With r²SCAN, we obtain for Tb2Ir2Be (C2/c) a volume of the conventional unit cell (20 atoms) of 379.2 Å³.